{"formula": "AuPtZr4", "sg": "P4/mcc", "xc": "r2SCAN", "single-crystal elastic constant C11 [GPa]": 186, "single-crystal elastic constant C12 [GPa]": 127, "single-crystal elastic constant C13 [GPa]": 100, "single-crystal elastic constant C33 [GPa]": 194, "single-crystal elastic constant C44 [GPa]": 37.6, "single-crystal elastic constant C66 [GPa]": 5.0}
{"formula": "LiGeBO4", "sg": "I-4", "xc": "r2SCAN", "ωLO,max [cm⁻¹]": 1095}
{"formula": "Hf2N2Te", "sg": "Immm", "xc": "r2SCAN shifted to the HSE06 gap", "theoretical offset of the absorption onset above the band gap [eV]": 0.85, "direct-transition absorption onset at α = 10 × 10⁴ cm⁻¹ [eV]": 3.25, "589 nm absorption coefficient due to k-conserving transitions [per μm]": 0.72, "ideal solar cell efficiency η (thickness L = 0.5 μm, direct absorption) [%]": 14.9}
{"formula": "MgTiPdIn", "sg": "P4mm", "xc": "r2SCAN", "color coordinate L*": 77, "a* (CIELAB colour)": 3, "colour coordinate b*": -3, "chroma (C*ab)": 4}
{"formula": "CrTeSe4", "sg": "P2/m", "xc": "r2SCAN+rVV10", "average phonon frequency of the Cr atoms [cm⁻¹]": 219, "average phonon frequency of the Te atoms [cm⁻¹]": 124, "average phonon frequency of the Se atoms [cm⁻¹]": 137}
{"formula": "Ti2MnMg2S6", "sg": "C2/m", "xc": "r2SCAN", "bulk modulus K [GPa]": 73}
{"formula": "C14H4S12", "sg": "P-1", "case": "at 4 GPa", "xc": "HSE06+D3", "longest H bond length in the first coordination shell [angstrom]": 1.082, "volumetric strain [%]": -19.54}
{"formula": "V2CuSrO7", "sg": "Pnma", "xc": "HSE06", "largest unsigned sphere-projected magnetic moment among copper sites [μ_B]": 0.76}
{"formula": "C16H16N6O8", "sg": "C2", "xc": "r2SCAN+rVV10", "bulk-to-shear modulus ratio": 2.68, "longitudinal acoustic velocity [km s⁻¹]": 4.10, "vt [km s⁻¹]": 2.05, "average sound velocity [km s⁻¹]": 2.30, "Debye temperature TD [K]": 324, "minimum lattice thermal conductivity [W/(m K)]": 1.0}
{"formula": "RuSrSi3", "sg": "I4mm", "xc": "r2SCAN", "shear elastic modulus [GPa]": 39.1, "modulus of elasticity [GPa]": 104, "Poisson's ratio σ": 0.33, "volumetric mass density [g cm⁻³]": 4.99, "bulk modulus of elasticity [GPa]": 103, "elastic anisotropy (universal index)": 1.1}
{"formula": "Mg(BF4)F", "sg": "C2/c", "xc": "r2SCAN", "single-crystal elastic constant C11 [GPa]": 113, "single-crystal elastic constant C12 [GPa]": 12.6, "single-crystal elastic constant C13 [GPa]": 44.8, "single-crystal elastic constant C22 [GPa]": 29.2, "single-crystal elastic constant C23 [GPa]": 8.2, "single-crystal elastic constant C33 [GPa]": 107}
{"formula": "DyCdGa", "sg": "P63mc", "xc": "r2SCAN", "volume [Å3/atom]": 22.1}